[r²SCAN + SOC] Rh₃HfB (No. 221), p-type conduction (remark: The undoped crystal's own electrons and holes change the coefficient by 10 μV/K or more up to 10²⁰ per cm³ at 300 K, up to 10²¹ at 600 K and up to 10²¹ at 900 K, and the second set's often at heavier doping and lower temperature too. Those values, of which some even have their sign reversed, hang on the gap, and on giving electrons and holes the same relaxation time. r2SCAN usually makes a gap too narrow. HSE06 gives these bands a gap of 0.11 eV): thermoelectric power (TEP) at room temperature with doping of 1e+18 per cubic centimetre = 5 μV K⁻¹, thermoelectric power (TEP) at room temperature with doping of 1e+19 per cubic centimetre = 57 μV K⁻¹, thermoelectric power (TEP) at room temperature with doping of 1e+20 per cubic centimetre = 229 μV K⁻¹, thermoelectric power (TEP) at room temperature with doping of 1e+21 per cubic centimetre = 111 μV K⁻¹
[r²SCAN + SOC] Sn3O4 (P42/mbc), holes: thermoelectric power (TEP) at 600 K with doping of 1e+18 per cubic centimetre = 721 μV K⁻¹, thermoelectric power (TEP) at 600 K with doping of 1e+19 per cubic centimetre = 523 μV K⁻¹, thermoelectric power (TEP) at 600 K with doping of 1e+20 per cubic centimetre = 326 μV K⁻¹, thermoelectric power (TEP) at 600 K with doping of 1e+21 per cubic centimetre = 139 μV K⁻¹
[r²SCAN+rVV10] C₁₁H₁₆ClN₃O₆S₂ (No. 2): energy separation between the two highest valence bands = 0.05 eV
[DFT-r2SCAN] C₁₆H₄I₄Sb₄ (No. 2), at a pressure of 1.5 GPa: density of states within about 0.4 eV of the Fermi energy = 0.057 states/eV per atom